First-principles data

formula	space group	functional	computed VBM–CBM gap [eV]
Sn₂Ge₅Se₇	R-3m, No. 166	WC	0.0
K₂BaSb₂O₇	I4/mmm, No. 139	HSE06	1.7